Computed values

| crystal | symmetry | theory | result | expt. |
|---|---|---|---|---|
| C17H8Br2F4O2 | P-1 | r²SCAN+rVV10 shifted to the HSE06 gap | refractive index at long wavelengths 1.85; electronic permittivity 3.42; refractive index at 589 nm 1.93; birefringence at long wavelengths 0.511; birefringence at 589 nm 0.606; onset of direct absorption at 1 per μm 2.87 eV | - |
| monoclinic NaS4TiV | #8 | r²SCAN shifted to the HSE06 gap | refractive index at long wavelengths 3.37; electronic permittivity 11.4; refractive index at 589 nm 2.59; birefringence at long wavelengths 1.418; birefringence at 589 nm 1.249; onset of direct absorption at 1 per μm 1.09 eV | - |
| monoclinic B3O8Rb2Sb | #14 | r²SCAN shifted to the HSE06 gap | refractive index at long wavelengths 1.64; electronic permittivity 2.67; refractive index at 589 nm 1.65; birefringence at long wavelengths 0.051; birefringence at 589 nm 0.054; Abbe number 63 | - |
| rhombohedral P2Se6Sn | #146 | r²SCAN+rVV10 shifted to the HSE06 gap | refractive index at long wavelengths 2.91; electronic permittivity 8.47; refractive index at 589 nm 3.40; birefringence at long wavelengths 0.387; birefringence at 589 nm 0.455; onset of direct absorption at 1 per μm 1.64 eV | - |
| monoclinic GaLaSe2 | #11 | r²SCAN+rVV10 shifted to the HSE06 gap | refractive index at long wavelengths 3.42; electronic permittivity 11.7; refractive index at 589 nm 4.38; birefringence at long wavelengths 0.425; birefringence at 589 nm 0.849; onset of direct absorption at 1 per μm 1.55 eV | - |
| tetragonal Br7Cd2Cs2K | #139 | r²SCAN+rVV10 shifted to the HSE06 gap | refractive index at long wavelengths 1.83; electronic permittivity 3.35; refractive index at 589 nm 1.89; birefringence at long wavelengths 0.006; birefringence at 589 nm 0.004; Abbe number 18 | - |
| Li2CoSnO4 | C2 | r²SCAN+U shifted to the HSE06 gap | refractive index at long wavelengths 1.95; electronic permittivity 3.81; refractive index at 589 nm 2.00; birefringence at long wavelengths 0.004; birefringence at 589 nm 0.008; Abbe number 28 | - |
| YTaPt2Sn2 | Pmn21 | r²SCAN shifted to the HSE06 gap | refractive index at long wavelengths 4.01; electronic permittivity 16.1; refractive index at 589 nm 5.68; birefringence at long wavelengths 0.011; birefringence at 589 nm 0.390; onset of direct absorption at 1 per μm 1.65 eV | - |
| monoclinic Br4HfI2Tl2 | #12 | r²SCAN+rVV10 shifted to the HSE06 gap | refractive index at long wavelengths 2.20; electronic permittivity 4.85; refractive index at 589 nm 2.32; birefringence at long wavelengths 0.017; birefringence at 589 nm 0.021; Abbe number 14 | - |
| monoclinic MgRh3Sb3Ta2 | #9 | r²SCAN shifted to the HSE06 gap | refractive index at long wavelengths 3.88; electronic permittivity 15.1; refractive index at 589 nm 5.04; birefringence at long wavelengths 0.019; birefringence at 589 nm 0.259; onset of direct absorption at 1 per μm 1.99 eV | - |
| tetragonal AuNa5O2Se | #123 | r²SCAN shifted to the HSE06 gap | refractive index at long wavelengths 1.85; electronic permittivity 3.41; refractive index at 589 nm 1.92; birefringence at long wavelengths 0.107; birefringence at 589 nm 0.122; Abbe number 16 | - |
| triclinic C17H12N2O4 | #2 | r²SCAN+rVV10 shifted to the HSE06 gap | refractive index at long wavelengths 1.84; electronic permittivity 3.37; refractive index at 589 nm 1.91; birefringence at long wavelengths 0.482; birefringence at 589 nm 0.579; Abbe number 13 | - |
| triclinic C12H14MnN4O14 | #2 | r²SCAN+U+rVV10 shifted to the HSE06 gap | refractive index at long wavelengths 2.00; electronic permittivity 3.99; birefringence at long wavelengths 0.932; birefringence at 589 nm 0.770; onset of direct absorption at 1 per μm 1.54 eV | - |
| triclinic FeO6Sc2V | #1 | r²SCAN+U shifted to the HSE06 gap | refractive index at long wavelengths 2.27; electronic permittivity 5.17; birefringence at long wavelengths 0.175; birefringence at 589 nm 1.228; onset of direct absorption at 1 per μm 1.86 eV; computed onset above band gap 0.02 eV | - |
| monoclinic Ga2MnMoO6 | #15 | r²SCAN+U shifted to the HSE06 gap | refractive index at long wavelengths 2.07; electronic permittivity 4.28; refractive index at 589 nm 2.26; birefringence at long wavelengths 0.188; birefringence at 589 nm 0.487; onset of direct absorption at 1 per μm 2.03 eV | - |
| monoclinic Cl2FeHg | #12 | r²SCAN+U+rVV10 shifted to the HSE06 gap | refractive index at long wavelengths 2.30; electronic permittivity 5.28; refractive index at 589 nm 2.57; birefringence at long wavelengths 0.364; birefringence at 589 nm 0.710; onset of direct absorption at 1 per μm 1.93 eV | - |
| trigonal O6PdSrU | #163 | r²SCAN shifted to the HSE06 gap | refractive index at long wavelengths 2.20; electronic permittivity 4.83; refractive index at 589 nm 2.30; birefringence at long wavelengths 0.240; birefringence at 589 nm 0.289; Abbe number 14 | - |
| tetragonal F4NaTb | #141 | r²SCAN shifted to the HSE06 gap | refractive index at long wavelengths 1.47; electronic permittivity 2.15; refractive index at 589 nm 1.47; birefringence at long wavelengths 0.007; birefringence at 589 nm 0.007; Abbe number 100 | F4NaTb (hexagonal, P-6): refractive index 1.486 (in the basal plane) |
| tetragonal Ba2CuO7Si2 | #113 | r²SCAN shifted to the HSE06 gap | refractive index at long wavelengths 1.68; electronic permittivity 2.83; refractive index at 589 nm 1.70; birefringence at long wavelengths 0.039; birefringence at 589 nm 0.051; Abbe number 39 | - |
| rhombohedral Ca2CuIO2 | #166 | r²SCAN shifted to the HSE06 gap with spin–orbit coupling | refractive index at long wavelengths 2.01; electronic permittivity 4.05; refractive index at 589 nm 2.09; birefringence at long wavelengths 0.046; birefringence at 589 nm 0.070; Abbe number 17 | - |
| tetragonal H7KMg2Na2 | #139 | r²SCAN+rVV10 shifted to the HSE06 gap | refractive index at long wavelengths 1.75; electronic permittivity 3.05; refractive index at 589 nm 1.79; birefringence at long wavelengths 0.009; birefringence at 589 nm 0.010; Abbe number 23 | - |
| monoclinic AlCl6Cr | #5 | r²SCAN+U+rVV10 shifted to the HSE06 gap | refractive index at long wavelengths 1.88; electronic permittivity 3.55; refractive index at 589 nm 1.93; birefringence at long wavelengths 0.062; birefringence at 589 nm 0.073; Abbe number 26 | - |
| monoclinic Sb2Zn | #14 | r²SCAN+rVV10 shifted to the HSE06 gap | refractive index at long wavelengths 3.64; electronic permittivity 13.3; refractive index at 589 nm 4.30; birefringence at long wavelengths 0.239; birefringence at 589 nm 0.232; onset of direct absorption at 1 per μm 1.05 eV | - |
| monoclinic Br6TiU | #12 | r²SCAN+U+rVV10 shifted to the HSE06 gap | refractive index at long wavelengths 2.39; electronic permittivity 5.70; birefringence at long wavelengths 1.004; birefringence at 589 nm 2.152; onset of direct absorption at 1 per μm 1.25 eV | - |
| monoclinic Cl2S2Th | #12 | r²SCAN+rVV10 shifted to the HSE06 gap | refractive index at long wavelengths 2.05; electronic permittivity 4.21; refractive index at 589 nm 2.12; birefringence at long wavelengths 0.136; birefringence at 589 nm 0.152; Abbe number 22 | - |
| Cu3PS4 | Pmn21 | r²SCAN shifted to the HSE06 gap | refractive index at long wavelengths 2.79; electronic permittivity 7.76; refractive index at 589 nm 3.06; birefringence at long wavelengths 0.064; birefringence at 589 nm 0.037; onset of direct absorption at 1 per μm 2.41 eV | - |
| orthorhombic Na2Se5Si2 | #63 | r²SCAN+rVV10 shifted to the HSE06 gap | refractive index at long wavelengths 2.25; electronic permittivity 5.05; refractive index at 589 nm 2.36; birefringence at long wavelengths 0.041; birefringence at 589 nm 0.052; Abbe number 15 | - |
| monoclinic C6H10BF4N3O2 | #4 | r²SCAN+rVV10 shifted to the HSE06 gap | refractive index at long wavelengths 1.60; electronic permittivity 2.56; refractive index at 589 nm 1.62; birefringence at long wavelengths 0.108; birefringence at 589 nm 0.115; Abbe number 50 | - |
| monoclinic Rb2Se4TmY | #10 | r²SCAN+rVV10 shifted to the HSE06 gap | refractive index at long wavelengths 2.26; electronic permittivity 5.10; refractive index at 589 nm 2.39; birefringence at long wavelengths 0.096; birefringence at 589 nm 0.133; Abbe number 12 | - |
| orthorhombic BiInS | #62 | r²SCAN+rVV10 shifted to the HSE06 gap | refractive index at long wavelengths 3.41; electronic permittivity 11.6; refractive index at 589 nm 4.06; birefringence at long wavelengths 0.065; birefringence at 589 nm 0.343; onset of direct absorption at 1 per μm 1.34 eV | - |
| trigonal Br9Cs3Cu2Sr | #164 | r²SCAN+rVV10 shifted to the HSE06 gap | refractive index at long wavelengths 3.17; electronic permittivity 10.1; refractive index at 589 nm 1.36; birefringence at long wavelengths 0.771; birefringence at 589 nm 0.691; onset of direct absorption at 1 per μm 0.65 eV | - |
| monoclinic Ag2Cu2NpS4 | #12 | r²SCAN shifted to the HSE06 gap | refractive index at long wavelengths 2.96; electronic permittivity 8.75; refractive index at 589 nm 3.45; birefringence at long wavelengths 0.282; birefringence at 589 nm 0.440; onset of direct absorption at 1 per μm 1.70 eV | - |